compound; space group; theory; remark; result
CuPt-ordered Ga2PAs; R3m; GFN1-xTB (tight binding); -; "cell volume V (hexagonal axes) 277.9 Å³; number of formula units Z 3"
Cd2PtSn; Cmc21; DFT-PBEsol; -; unit-cell volume (Z = 4) 323.9 Å³
K2CuI (potassium copper iodide); Cmcm; DFT-HSE06; -; unit-cell volume (16 atoms) 667.9 Å³
V; Im-3m; DFT-PBE; -; "unit cell volume 26.92 Å³; number of atoms in the cell 2"
Ga2S3Te2; C2/m; PBEsol+D3; doubtful: it relaxed to a cell whose proportions differ from the given one's by over 8%; "unit-cell volume 339.0 Å³; number of atoms in the cell 14"
IrRhCdAl intermetallic; F-43m; LDA+SOC; -; "volume of the conventional unit cell 229.8 Å³; number of atoms in the cell 16; volume per atom 14.37 Å³"
HfNbNi6 intermetallic; P-6m2; DFT-r2SCAN; -; "volume of the conventional unit cell 98.40 Å³; number of atoms in the cell 8; volume per atom 12.30 Å³"
Cd4SnSiO8; I-4; DFT-PBE; -; "volume of the unit cell 424.1 Å³; number of atoms in the cell 28"
Nb2BP; P63/mmc; HISS; -; "volume of the conventional unit cell 110.5 Å³; number of formula units Z 2; volume per atom 13.82 Å³"
YNi2C2 (yttrium nickel carbide); Cm; DFT-r2SCAN; -; volume of the conventional unit cell (Z = 8) 473.2 Å³
Cd2STe; R3m; Stillinger-Weber (force field); -; "unit-cell volume (hexagonal axes) 349.6 Å³; number of formula units Z 3"
ScIn3O6 (scandium indium oxide); Ia-3; DFT-r2SCAN; -; cell volume (80 atoms) 1028 Å³